* Y2NiBeSi2 in Pmm2, spin-orbit: if heavy: linear response in r2SCAN electron-phonon coupling constant 0.34